copper germanium sulfide [P31m] / r²SCAN / highest phonon frequency ω_max: 381 cm^-1
terbium manganese gallium silicide (Tb3Mn3Ga2Si) [P-62m] / r²SCAN / highest phonon frequency ω_max: 287 cm^-1 / mean phonon frequency: 145 cm^-1 / Debye temperature from the mean lattice vibrational frequency: 278 K / largest phonon DOS gap: 56 cm^-1 / phonon zero-point energy E_ZP: 27.0 meV per atom / mass-specific isochoric heat capacity at 298 K: 0.265 J/(g K)
calcium bismuth tin oxide (CaBi2SnO8) [Cmmm] / r²SCAN (remark: may be too low, without LO-TO splitting) / highest phonon frequency ω_max: 719 cm^-1
Sr2GaSiP [P21/m] / r2SCAN+rVV10 (remark: may be too low, without LO-TO splitting) / highest phonon frequency ω_max: 388 cm^-1
chromium thorium sulfide (CrThS3) [Pnma] / r²SCAN / highest phonon frequency ω_max: 365 cm^-1 / frequency of the uppermost LO branch as q → 0: 365 cm^-1 / mean phonon frequency: 196 cm^-1 / Debye temperature from the mean lattice vibrational frequency: 376 K / largest phonon DOS gap: 0 cm^-1 / phonon zero-point energy E_ZP: 36.4 meV per atom
CsSbO(OH)4 [P-1] / r²SCAN / highest phonon frequency ω_max: 3700 cm^-1 / frequency of the uppermost LO branch as q → 0: 3700 cm^-1 / mean phonon frequency: 821 cm^-1 / Debye temperature from the mean lattice vibrational frequency: 1576 K / largest phonon DOS gap: 2149 cm^-1 / phonon zero-point energy E_ZP: 152.8 meV per atom
C2H13B11KNO [C2/m] / r2SCAN+rVV10 / highest phonon frequency ω_max: 3192 cm^-1 / frequency of the uppermost LO branch as q → 0: 3192 cm^-1 / mean phonon frequency: 1022 cm^-1 / Debye temperature from the mean lattice vibrational frequency: 1961 K / largest phonon DOS gap: 832 cm^-1 / phonon zero-point energy E_ZP: 190.1 meV per atom
Cu2CoSiO5 [C2/m] / r2SCAN+U / highest phonon frequency ω_max: 1011 cm^-1 / frequency of the uppermost LO branch as q → 0: 989 cm^-1 / mean phonon frequency: 397 cm^-1 / Debye temperature from the mean lattice vibrational frequency: 762 K / largest phonon DOS gap: 213 cm^-1 / phonon zero-point energy E_ZP: 73.9 meV per atom
Ge(PO4)F [Pnma] / r²SCAN / highest phonon frequency ω_max: 1224 cm^-1 / frequency of the uppermost LO branch as q → 0: 1224 cm^-1 / mean phonon frequency: 498 cm^-1 / Debye temperature from the mean lattice vibrational frequency: 956 K / largest phonon DOS gap: 323 cm^-1 / phonon zero-point energy E_ZP: 92.7 meV per atom
Mg3(BO3)F3 [P63/m] / r²SCAN / highest phonon frequency ω_max: 1378 cm^-1 / mean phonon frequency: 449 cm^-1 / Debye temperature from the mean lattice vibrational frequency: 861 K / largest phonon DOS gap: 274 cm^-1 / phonon zero-point energy E_ZP: 83.4 meV per atom / mass-specific isochoric heat capacity at 298 K: 0.924 J/(g K)
barium lanthanum zinc oxide (BaLa2ZnO5) [I4/mcm] / r²SCAN / highest phonon frequency ω_max: 649 cm^-1 / frequency of the uppermost LO branch as q → 0: 626 cm^-1 / mean phonon frequency: 245 cm^-1 / Debye temperature from the mean lattice vibrational frequency: 470 K / largest phonon DOS gap: 52 cm^-1 / phonon zero-point energy E_ZP: 45.6 meV per atom
ordered Ba0.5Sr0.5Si2 [Pnma] / r²SCAN / highest phonon frequency ω_max: 507 cm^-1 / mean phonon frequency: 193 cm^-1 / Debye temperature from the mean lattice vibrational frequency: 370 K / largest phonon DOS gap: 120 cm^-1 / phonon zero-point energy E_ZP: 35.9 meV per atom / mass-specific isochoric heat capacity at 298 K: 0.402 J/(g K)